Calculated properties

[the study of adsorption in HSE06+D4 (starting from r2SCAN's structures)] ZrTi5N6 (C2/m), (131) surface: adsorption energy of H by HSE06+D4 = -0.19 eV, adsorption energy of OH by HSE06+D4 = -1.67 eV, adsorption energy of H less that of OH by HSE06+D4 = 1.47 eV